Calculated properties

Q: What does r²SCAN give for Ca3Ga4Al7 (C2/m, #12)?
A: The spectral reflectance R(λ) at 450 nm is 65 %, the spectral reflectance R(λ) at 550 nm is 63 %, the spectral reflectance R(λ) at 633 nm is 62 % and the spectral reflectance R(λ) at 650 nm is 61 %.

Task: estimate the r²SCAN result for Sc4Zn3Si (R-3m, #166).
Answer: spectral reflectance R(λ) at 450 nm 49 %, spectral reflectance R(λ) at 550 nm 51 %, spectral reflectance R(λ) at 633 nm 53 % and spectral reflectance R(λ) at 650 nm 53 %

Task: estimate the r²SCAN result for Rh3CuGa2 (P-3m1).
Answer: spectral reflectance R(λ) at 450 nm 51 %, spectral reflectance R(λ) at 550 nm 51 %, spectral reflectance R(λ) at 633 nm 51 % and spectral reflectance R(λ) at 650 nm 52 %

Task: estimate the r²SCAN+rVV10 result for La8SbAs3Te4 (R-3m).
Answer: spectral reflectance R(λ) at 450 nm 29 %, spectral reflectance R(λ) at 550 nm 28 %, spectral reflectance R(λ) at 633 nm 24 % and spectral reflectance R(λ) at 650 nm 22 %

Q: What does r²SCAN give for BaAg2P2 (I4/mmm, #139)?
A: The spectral reflectance R(λ) at 450 nm is 34 %, the spectral reflectance R(λ) at 550 nm is 39 %, the spectral reflectance R(λ) at 633 nm is 43 % and the spectral reflectance R(λ) at 650 nm is 42 %.

Q: What does r²SCAN give for Li5Zr3S8 (R-3m)?
A: The spectral reflectance R(λ) at 450 nm is 29 %, the spectral reflectance R(λ) at 550 nm is 22 %, the spectral reflectance R(λ) at 633 nm is 21 % and the spectral reflectance R(λ) at 650 nm is 20 %.

Q: What does r²SCAN give for MgRhAg (P3m1, #156)?
A: The spectral reflectance R(λ) at 450 nm is 52 %, the spectral reflectance R(λ) at 550 nm is 56 %, the spectral reflectance R(λ) at 633 nm is 56 % and the spectral reflectance R(λ) at 650 nm is 56 %.

Q: What does r²SCAN give for Pd8Zn2Al (C2/m)?
A: The spectral reflectance R(λ) at 450 nm is 55 %, the spectral reflectance R(λ) at 550 nm is 60 %, the spectral reflectance R(λ) at 633 nm is 63 % and the spectral reflectance R(λ) at 650 nm is 64 %.